crystal; symmetry; case; functional; remark; result
intermetallic Mg5Ni6In; Cmmm; -; r2SCAN meta-GGA; -; "E_above_hull 48 meV/atom; cohesive energy 3.36 eV/atom; density of states at the Fermi level 0.34 per eV per atom; γ_band 9.7 mJ/(mol K²); ρ_calc 5.83 g/cm3"
intermetallic Ta2WMn; P4/mmm; -; PBEsol+DMFT; -; γel 5.876 mJ/(mol K²)
Nb4FeP; P4/mcc; -; PBEsol+DMFT at 600 K with a fixed double counting; -; "minimum of the magnetic-ion character at the VBM and at the CBM (DMFT, 0 if gapless or if the gap is set by a wide band) 0.00 %; electronic heat capacity coefficient by DMFT 21.78 mJ/(mol K²)"
thallium cerium protactinium oxide TlCePa2O8; I-4m2; -; r2SCAN meta-GGA; -; "E_above_hull 46 meV/atom; cohesive energy 6.72 eV/atom; density of states at the Fermi level 0.30 per eV per atom; γ_band 8.4 mJ/(mol K²); ρ_calc 9.59 g/cm3; energy of formation including the spin-orbit interaction -3.267 eV/atom"
intermetallic ZrRuSn; P-62m; -; r2SCAN meta-GGA; -; "E_above_hull 42 meV/atom; cohesive energy 5.68 eV/atom; density of states at the Fermi level 0.36 per eV per atom; γ_band 2.52 mJ/(mol K²); ρ_calc 9.19 g/cm3; energy of formation including the spin-orbit interaction -0.594 eV/atom"
MoCa2SeO8; I-4; -; r2SCAN meta-GGA; -; "directionally averaged linear coefficient of thermal expansion (CTE) at 300 K 12.12 ppm/°C; Grüneisen γ(300 K) 1.332; molar heat capacity at constant pressure and 300 K 224.8 J/(mol K); standard entropy at 298.15 K 227.2 J/(mol K)"
intermetallic FeIr3; P4/mmm; ε_biax = +1.5% in the (001) plane; PBEsol+DMFT; -; γel 15.800 mJ/(mol K²)
intermetallic NbNiIrAl; I-4m2; -; r2SCAN meta-GGA; -; "E_above_hull 56 meV/atom; cohesive energy 6.07 eV/atom; density of states at the Fermi level 0.13 per eV per atom; γ_band 1.24 mJ/(mol K²); ρ_calc 10.76 g/cm3; energy of formation including the spin-orbit interaction -0.619 eV/atom"
KGd(SO4)2·H2O; P21/c; -; r2SCAN meta-GGA; -; "S_vib(50 K) 33 J/(mol K); S_vib(100 K) 96 J/(mol K); S_vib(200 K) 204 J/(mol K); S_vib(298 K) 290 J/(mol K); S_vib(600 K) 482 J/(mol K); S_vib(1000 K) 646 J/(mol K)"
Ti6Al2O; P-3m1; (0001) surface, 9.3 Å film; PBEsol+DMFT; -; γel 58.023 mJ/(mol K²)
Ti2MoGa2; P4/mbm; -; r2SCAN meta-GGA; -; "E_above_hull 61 meV/atom; cohesive energy 4.54 eV/atom; density of states at the Fermi level 0.62 per eV per atom; γ_band 7.30 mJ/(mol K²); ρ_calc 7.02 g/cm3"
LiMgVO4; Cmcm; -; r2SCAN meta-GGA; -; "S_vib(50 K) 3.5 J/(mol K); S_vib(100 K) 19.6 J/(mol K); S_vib(200 K) 67.9 J/(mol K); S_vib(298 K) 112.7 J/(mol K); S_vib(600 K) 212.8 J/(mol K); S_vib(1000 K) 296.8 J/(mol K)"
intermetallic CaCdSn; P-62m; -; r2SCAN meta-GGA; -; "E_above_hull 14 meV/atom; cohesive energy 2.72 eV/atom; density of states at the Fermi level 0.11 per eV per atom; γ_band 0.75 mJ/(mol K²); ρ_calc 5.67 g/cm3; energy of formation including the spin-orbit interaction -0.586 eV/atom"
intermetallic Zr2Ag2Zn15; R-3m; -; r2SCAN meta-GGA; -; "E_above_hull 8 meV/atom; cohesive energy 2.24 eV/atom; density of states at the Fermi level 0.27 per eV per atom; γ_band 12.2 mJ/(mol K²); ρ_calc 8.02 g/cm3"
scandium niobium silicide Sc2NbSi2; P4/mbm; -; PBEsol+DMFT; doubtful: differences from other cells or methods may come from unequal k-meshes, smearings or other settings; γel 9.970 mJ/(mol K²)
Cu2Sb-type AlMnGe; -; -; a learned potential, quasi-harmonic to first order, at constant pressure, without any electrons' part, on a structure that the potential relaxed and DFT didn't; -; molar heat capacity Cp at 300 K using a machine-learning force field 69.0 J/(mol K)
VZnGa2; I-4m2; +1.2% uniaxial strain along [001]; PBEsol+DMFT; -; γel 6.224 mJ/(mol K²)
manganese platinum oxide Mn3PtO8; R-3m; -; r2SCAN+U+rVV10; -; "heat capacity at constant volume (50 K) 20 J/(mol K); heat capacity at constant volume (100 K) 56 J/(mol K); heat capacity at constant volume (200 K) 145 J/(mol K); heat capacity at constant volume (298 K) 206 J/(mol K); heat capacity at constant volume (600 K) 271 J/(mol K); heat capacity at constant volume (1000 K) 288 J/(mol K)"
V3HgN2; P63/mmc; -; PBEsol+DMFT; -; γel 12.630 mJ/(mol K²)
hafnium zirconium tantalum nitride HfZr2TaN; P4/mmm; -; r2SCAN meta-GGA; -; "E_above_hull 96 meV/atom; cohesive energy 6.84 eV/atom; density of states at the Fermi level 0.56 per eV per atom; γ_band 6.60 mJ/(mol K²); ρ_calc 10.29 g/cm3; energy of formation including the spin-orbit interaction -0.744 eV/atom"
Sr2Pd4ZnSb3; P-4m2; -; r2SCAN meta-GGA; -; "E_above_hull 20 meV/atom; cohesive energy 3.73 eV/atom; density of states at the Fermi level 0.40 per eV per atom; γ_band 9.5 mJ/(mol K²); ρ_calc 7.65 g/cm3; energy of formation including the spin-orbit interaction -0.812 eV/atom"
potassium copper manganese telluride K2Cu2MnTe4; C2/m; -; r2SCAN+rVV10; -; "E_above_hull 34 meV/atom; cohesive energy 3.24 eV/atom; density of states at the Fermi level 0.48 per eV per atom; γ_band 10.17 mJ/(mol K²); ρ_calc 5.25 g/cm3; energy of formation including the spin-orbit interaction -0.614 eV/atom"
Mo6Co7; R-3m; -; r2SCAN meta-GGA; -; "E_above_hull 83 meV/atom; cohesive energy 5.06 eV/atom; density of states at the Fermi level 0.85 per eV per atom; γ_band 26.1 mJ/(mol K²); ρ_calc 9.84 g/cm3"
intermetallic WFeRuIr; Pmmm; -; r2SCAN meta-GGA; -; "E_above_hull 142 meV/atom; cohesive energy 6.58 eV/atom; density of states at the Fermi level 0.60 per eV per atom; γ_band 5.68 mJ/(mol K²); ρ_calc 16 g/cm3; energy of formation including the spin-orbit interaction -0.063 eV/atom"
PtSr2SbN; P4/mmm; -; r2SCAN+rVV10; -; "E_above_hull 92 meV/atom; cohesive energy 4.43 eV/atom; density of states at the Fermi level 0.26 per eV per atom; γ_band 3.10 mJ/(mol K²); ρ_calc 6.94 g/cm3; energy of formation including the spin-orbit interaction -0.908 eV/atom"
nickel iridium phosphide NiIrP; F-43m; -; r2SCAN meta-GGA; -; "E_above_hull 0.0 meV/atom; cohesive energy 5.57 eV/atom; density of states at the Fermi level 0.50 per eV per atom; γ_band 3.54 mJ/(mol K²); ρ_calc 11.97 g/cm3; energy of formation including the spin-orbit interaction -0.507 eV/atom"
barium titanium telluride BaTi4Te8; R-3m; -; r2SCAN+rVV10; -; "E_above_hull 59 meV/atom; cohesive energy 4.21 eV/atom; density of states at the Fermi level 0.56 per eV per atom; γ_band 17.2 mJ/(mol K²); ρ_calc 5.16 g/cm3; energy of formation including the spin-orbit interaction -0.981 eV/atom"
nickel antimonide Ni5Sb; Cmme; -; r2SCAN meta-GGA; -; "E_above_hull 54 meV/atom; cohesive energy 4.33 eV/atom; density of states at the Fermi level 1.11 per eV per atom; γ_band 15.66 mJ/(mol K²); ρ_calc 9.67 g/cm3; energy of formation including the spin-orbit interaction -0.028 eV/atom"
W3Cr; Fm-3m; -; PBEsol+DMFT; -; γel 7.032 mJ/(mol K²)
intermetallic Sr2CuAg; P2_1/m; -; r2SCAN meta-GGA; -; "E_above_hull 35 meV/atom; cohesive energy 2.74 eV/atom; density of states at the Fermi level 0.58 per eV per atom; γ_band 5.52 mJ/(mol K²); ρ_calc 4.81 g/cm3"
Cu3TeS4; Pmn2_1; -; r2SCAN meta-GGA; -; "E_above_hull 75 meV/atom; cohesive energy 3.37 eV/atom; density of states at the Fermi level 0.69 per eV per atom; γ_band 12.96 mJ/(mol K²); ρ_calc 4.68 g/cm3; energy of formation including the spin-orbit interaction -0.142 eV/atom"
CuMgRhF6; P42nm; -; r2SCAN meta-GGA; -; "heat capacity at constant volume (50 K) 34.2 J/(mol K); heat capacity at constant volume (100 K) 90.9 J/(mol K); heat capacity at constant volume (200 K) 162.0 J/(mol K); heat capacity at constant volume (298 K) 190.8 J/(mol K); heat capacity at constant volume (600 K) 215.1 J/(mol K); heat capacity at constant volume (1000 K) 221.4 J/(mol K)"